OFR2 predicts that Co substituting for Mn in MnNi3 [P63/mmc] (1 in 6) (remark: doubtful: it includes the strain energy of another functional's geometry) has a substitution energy of 0.3 eV.